Compound & Symmetry & Theory & Lattice mismatch strain on 4H-SiC(0001) (best symmetry-preserving match) [%] & Minimum coincidence cell area A$_{min}$ on 4H-SiC(0001) for a misfit of at most 2% [Å²] & Misfit strain for the best simple symmetry-preserving match to 4H-SiC(0001) [%] & Epitaxial strain on 4H-SiC(0001) at the optimal simple lattice match [%] \\
\hline
Sr3(AsO4)2 & R-3m & r²SCAN & 4.6 & 107 & 4.6 & 4.6 \\